First-principles data

According to r2SCAN, ZnMnY₂C(100) surface in P4/mmm, tetragonal (YMnC termination above YZn) has a workfunction of 3.40 eV.

According to r2SCAN, InVTi₂(101) surface in P4/mmm, tetragonal (half a layer of V termination above Ti) has a workfunction of 3.67 eV.

At the r2SCAN level, SnPdIrMg(111) surface in F4̄3m, cubic (Mg termination above Ir) shows a workfunction of 3.36 eV.

At the r2SCAN level, ordered W₀.₈Mo₀.₂(231) surface in I4/m, tetragonal shows a workfunction of 4.31 eV.

At the r2SCAN level, PtIrNiTi(111) surface in Pmmm, orthorhombic (PtIrNiTi termination above PtIrNiTi) shows a workfunction of 5.08 eV.

According to r2SCAN, the (0001) surface of Co3InSnS2 in R-3m (ending in In over S) has a workfunction of 4.87 eV.

According to r2SCAN, the (112) surface of ThMn2Si2 in I4/mmm has a workfunction of 4.07 eV.

According to r2SCAN, L21 InPd₂Sc(111) surface (Pd termination above In) has a workfunction of 4.22 eV.

According to r2SCAN+rVV10, La₂PbSb₂Te₃(010) surface in Cmcm, orthorhombic has a workfunction of 4.24 eV.

At the r2SCAN level, Sn₃AgCa₃(113) surface in C2/m, monoclinic shows a workfunction of 3.77 eV.

At the r2SCAN level, the (210) surface of Zr4TaAl3 in I4/mcm shows a workfunction of 4.03 eV.

At the r2SCAN level, RuMnV₂(100) surface in P4/mmm, tetragonal (MnRu termination above 2 V) shows a workfunction of 3.97 eV.

At the r2SCAN+rVV10 level, Sb₃Se₄(0001) surface in R3̄m, rhombohedral (Se termination above Sb) shows a workfunction of 4.60 eV.

According to r2SCAN, the (001) surface of Ca2Ir2InSn3 in Cm (ending in Sn over CaIr and Sn) has a workfunction of 4.15 eV.

At the r2SCAN+SOC level, Zn₂AuPd₈(100) surface in C2/m, monoclinic (film thickness 13.1 Å) shows a workfunction of 4.74 eV.

According to r2SCAN, Co₄Fe₄C(112) surface in I4/mmm, tetragonal has a workfunction of 4.44 eV.

At the r2SCAN+rVV10 level, the (210) surface of Ba2Ca2Bi2O in I4/mmm (ending in Ba2Ca2Bi2O over Ba2Ca2Bi2O) shows a workfunction of 3.02 eV.

At the r2SCAN level, Rh₃HfGe₂(0001) surface in P6₃/mmc, hexagonal shows a workfunction of 4.74 eV.

According to r2SCAN, the (10-10) surface of Ti2Co3Ga in P-3m1 (ending in TiCo2Ga over Ti2Co2) has a workfunction of 4.15 eV.

At the PBEsol level, ZnReHf₂(110) surface in Fm3̄m, cubic shows a workfunction of 4.37 eV.

At the r2SCAN level, a (101)-cut slab of Sn₂PdMg₂ (film thickness ~9 Å, plane indexed on the ordered lattice, In replacing the outermost Mg atoms) shows a workfunction of 4.22 eV.

At the LDA level, Nb₅ZrC₄(111̄) surface in C2/m, monoclinic shows a workfunction of 3.68 eV.

According to vdW-DF-cx, MoW₂Ta₃(110) surface in P4/mmm, tetragonal (film thickness 6.8 Å) has a workfunction of 4.54 eV.

At the r2SCAN+rVV10 level, Pd₂Y₃(101̄1) surface in R3̄, rhombohedral shows a workfunction of 3.30 eV.

At the r2SCAN level, Pd₂CaP₂(101) surface in I4/mmm, tetragonal (half a layer of Ca termination above Pd) shows a workfunction of 2.50 eV.

At the LDA level, Fe₂Sr₂BaO₆(101) surface in I4/mmm, tetragonal (film thickness 7.6 Å) (remark: not the ground state) shows a workfunction of 3.34 eV.

At the HISS level, Ag₄BaSb₂(100) surface in P4₂/mnm, tetragonal (film thickness 4.2 Å) shows a workfunction of 4.06 eV.

At the r2SCAN+rVV10 level, the (101) surface of Eu4As2O in I4/mmm (ending in Eu over As) shows a workfunction of 2.61 eV.

At the r2SCAN level, BeTi₄N₂(130) surface in Cmcm, orthorhombic shows a workfunction of 3.84 eV.

At the r2SCAN level, Al₃CuCo₂Zr₃(112̄0) surface in P6̄2m, hexagonal (2 Al termination above Co₂Cu) shows a workfunction of 4.06 eV.

According to r2SCAN+rVV10, D019 InTi₃(0001) surface in P6₃/mmc, hexagonal has a workfunction of 4.45 eV.

At the PBEsol level, the (100) surface of ScRhAu2 in I4/mmm (9.7 Å film) shows a workfunction of 4.44 eV.